Computed values

formula, space group, theory, result
Hf2NbAg, P4/mmm, r2SCAN, energy above hull 89 meV/atom; cohesive energy 5.50 eV/atom; states at Fermi level 0.90 per eV per atom; unenhanced Sommerfeld coefficient 8.52 mJ/(mol K²); density 11.72 g/cm³; formation energy with spin-orbit coupling 0.008 eV/atom
Co5Pd, C2/m, r2SCAN, energy above hull 60 meV/atom; cohesive energy 4.57 eV/atom; states at Fermi level 0.78 per eV per atom; unenhanced Sommerfeld coefficient 11.04 mJ/(mol K²); density 9.55 g/cm³